DFT results

r2SCAN+rVV10 run on Al1 Sb1 Te3 (space group P21/m) finished: electric field gradient Vzz at Al = -1.65 ×10²¹ V/m², ηQ(Al) = 0.07, Al quadrupolar coupling constant CQ (absolute value) = 5.83 MHz, highest NQR transition frequency for Al = 1.75 MHz, electric field gradient Vzz at Sb = 4.95 ×10²¹ V/m², ηQ(Sb) = 0.23
r2SCAN+rVV10 run on ordered CsBa0.5Ca0.5Br3 (space group Pmmn) finished: electric field gradient Vzz at Cs = 1.99 ×10²¹ V/m², ηQ(Cs) = 0.95, Cs quadrupolar coupling constant CQ (absolute value) = 0.165 MHz, highest NQR transition frequency for Cs = 0.032 MHz, electric field gradient Vzz at Ba = -3.39 ×10²¹ V/m², ηQ(Ba) = 0.75
r2SCAN+rVV10 run on La3 N1 Se3 (space group P21/c) finished: electric field gradient Vzz at N = 0.47 ×10²¹ V/m², ηQ(N) = 0.95, N quadrupolar coupling constant CQ (absolute value) = 0.233 MHz, highest NQR transition frequency for N = 0.230 MHz
r2SCAN meta-GGA run on Pt1 S3 Sr1 (space group Pnma) finished: electric field gradient Vzz at Sr = -5.14 ×10²¹ V/m², ηQ(Sr) = 0.86, Sr quadrupolar coupling constant CQ (absolute value) = 37.9 MHz, highest NQR transition frequency for Sr = 5.92 MHz
r2SCAN+rVV10 run on C11H15NO3 (space group P-1) finished: electric field gradient Vzz at N = -3.83 ×10²¹ V/m², ηQ(N) = 0.65, N quadrupolar coupling constant CQ (absolute value) = 1.89 MHz, highest NQR transition frequency for N = 1.72 MHz
r2SCAN meta-GGA run on As1 La2 Pd8 (space group Amm2) finished: electric field gradient Vzz at La = 4.29 ×10²¹ V/m², ηQ(La) = 0.69, La quadrupolar coupling constant CQ (absolute value) = 21.4 MHz, highest NQR transition frequency for La = 4.35 MHz, electric field gradient Vzz at As = 4.19 ×10²¹ V/m², ηQ(As) = 0.21
r2SCAN+U+rVV10 run on Cl6 Li1 Mo1 Rb1 (space group C2) finished: electric field gradient Vzz at Rb = -3.30 ×10²¹ V/m², ηQ(Rb) = 0.11, Rb quadrupolar coupling constant CQ (absolute value) = 10.7 MHz, highest NQR transition frequency for Rb = 5.34 MHz, electric field gradient Vzz at Li = 0.034 ×10²¹ V/m², ηQ(Li) = 0.43
r2SCAN meta-GGA run on ZrTiW4 (space group F-43m) finished: electric field gradient Vzz at Zr = 0.00 ×10²¹ V/m², electric field gradient Vzz at Ti = 0.00 ×10²¹ V/m², electric field gradient Vzz at W = -13.0 ×10²¹ V/m², ηQ(W) = 0.00
r2SCAN meta-GGA run on Cr1 Mo1 P2 (space group Imm2) finished: electric field gradient Vzz at Mo = -0.83 ×10²¹ V/m², ηQ(Mo) = 0.34, Mo quadrupolar coupling constant CQ (absolute value) = 0.442 MHz, highest NQR transition frequency for Mo = 0.130 MHz, electric field gradient Vzz at Cr = 1.40 ×10²¹ V/m², ηQ(Cr) = 0.34
r2SCAN meta-GGA run on Ba1 Ca1 Pt1 Si3 (space group Fmmm) finished: electric field gradient Vzz at Ba = -9.67 ×10²¹ V/m², ηQ(Ba) = 0.43, Ba quadrupolar coupling constant CQ (absolute value) = 55.2 MHz, highest NQR transition frequency for Ba = 28.4 MHz, electric field gradient Vzz at Ca = 1.21 ×10²¹ V/m², ηQ(Ca) = 0.75
r2SCAN meta-GGA run on ordered Ga0.25Al0.75N (space group P-43m) finished: electric field gradient Vzz at Ga = 0.00 ×10²¹ V/m², electric field gradient Vzz at Al = -0.42 ×10²¹ V/m², ηQ(Al) = 0.00, Al quadrupolar coupling constant CQ (absolute value) = 1.48 MHz, highest NQR transition frequency for Al = 0.445 MHz, electric field gradient Vzz at N = 1.81 ×10²¹ V/m²
r2SCAN meta-GGA run on Cl5 H3 Ir1 K2 N1 (space group Pnma) finished: electric field gradient Vzz at K = 0.87 ×10²¹ V/m², ηQ(K) = 0.49, K quadrupolar coupling constant CQ (absolute value) = 1.28 MHz, highest NQR transition frequency for K = 0.663 MHz, electric field gradient Vzz at N = -2.09 ×10²¹ V/m², ηQ(N) = 0.08
r2SCAN+rVV10 run on Ac1 Br8 Rb1 Sn2 (space group P-1) finished: electric field gradient Vzz at Sn = -11.2 ×10²¹ V/m², ηQ(Sn) = 0.14
r2SCAN meta-GGA run on Ca1 La1 Pt2 Zn4 (space group Amm2) finished: electric field gradient Vzz at Ca = 2.95 ×10²¹ V/m², ηQ(Ca) = 0.93, Ca quadrupolar coupling constant CQ (absolute value) = 2.91 MHz, highest NQR transition frequency for Ca = 0.566 MHz, electric field gradient Vzz at La = 6.64 ×10²¹ V/m², ηQ(La) = 0.03
r2SCAN+rVV10 run on Ag1 Cl5 Cs2 Ge1 (space group Cmc21) finished: electric field gradient Vzz at Ag = 11.7 ×10²¹ V/m², ηQ(Ag) = 0.32, electric field gradient Vzz at Ge = -8.97 ×10²¹ V/m², ηQ(Ge) = 0.23, Ge quadrupolar coupling constant CQ (absolute value) = 42.5 MHz, highest NQR transition frequency for Ge = 7.05 MHz
r2SCAN+rVV10 run on K1 Mg1 Sc1 Te3 (space group P21/m) finished: electric field gradient Vzz at K = 0.41 ×10²¹ V/m², ηQ(K) = 0.32, K quadrupolar coupling constant CQ (absolute value) = 0.600 MHz, highest NQR transition frequency for K = 0.305 MHz, electric field gradient Vzz at Mg = -0.67 ×10²¹ V/m², ηQ(Mg) = 0.60
r2SCAN meta-GGA run on K2IrCl5·H2O (space group Pnma) finished: electric field gradient Vzz at K = 0.87 ×10²¹ V/m², ηQ(K) = 0.31, K quadrupolar coupling constant CQ (absolute value) = 1.27 MHz, highest NQR transition frequency for K = 0.644 MHz, electric field gradient Vzz at O = -14.4 ×10²¹ V/m², ηQ(O) = 0.42
r2SCAN meta-GGA run on Rh2 Sc2 Zn1 (space group C2/c) finished: electric field gradient Vzz at Sc = 3.02 ×10²¹ V/m², ηQ(Sc) = 0.40, Sc quadrupolar coupling constant CQ (absolute value) = 16.1 MHz, highest NQR transition frequency for Sc = 3.39 MHz, electric field gradient Vzz at Rh = -15.2 ×10²¹ V/m², ηQ(Rh) = 0.60
r2SCAN+U run on Cu3 Li3 Mn1 O8 (space group R-3m) finished: electric field gradient Vzz at Li = -0.042 ×10²¹ V/m², ηQ(Li) = 0.48, Li quadrupolar coupling constant CQ (absolute value) = 0.040 MHz, highest NQR transition frequency for Li = 0.021 MHz, electric field gradient Vzz at Cu = -2.04 ×10²¹ V/m², ηQ(Cu) = 0.37
r2SCAN meta-GGA run on K2SiH5F (space group I4mm) finished: electric field gradient Vzz at K = -1.17 ×10²¹ V/m², ηQ(K) = 0.35, K quadrupolar coupling constant CQ (absolute value) = 1.70 MHz, highest NQR transition frequency for K = 0.869 MHz, electric field gradient Vzz at Si = 3.36 ×10²¹ V/m², ηQ(Si) = 0.00
r2SCAN meta-GGA run on YTiP (space group P4/nmm) finished: electric field gradient Vzz at Y = -2.82 ×10²¹ V/m², ηQ(Y) = 0.00, electric field gradient Vzz at Ti = 1.34 ×10²¹ V/m², ηQ(Ti) = 0.00, Ti quadrupolar coupling constant CQ (absolute value) = 8.03 MHz, highest NQR transition frequency for Ti = 1.72 MHz
r2SCAN meta-GGA run on Nb1 Ni4 P4 Ti4 (space group I4/m) finished: electric field gradient Vzz at P = 0.58 ×10²¹ V/m², ηQ(P) = 0.04
r2SCAN meta-GGA run on In1 Ir4 Sn1 Zn2 (space group P4/mmm) finished: electric field gradient Vzz at In = -0.34 ×10²¹ V/m², ηQ(In) = 0.00, In quadrupolar coupling constant CQ (absolute value) = 6.35 MHz, highest NQR transition frequency for In = 1.06 MHz, electric field gradient Vzz at Sn = 0.29 ×10²¹ V/m², ηQ(Sn) = 0.00
r2SCAN+U+rVV10 run on Br8 Cu2 Mo1 Rb1 (space group P-1) finished: electric field gradient Vzz at Rb = 2.76 ×10²¹ V/m², ηQ(Rb) = 0.89, Rb quadrupolar coupling constant CQ (absolute value) = 8.91 MHz, highest NQR transition frequency for Rb = 5.00 MHz, electric field gradient Vzz at Cu = -12.6 ×10²¹ V/m², ηQ(Cu) = 0.11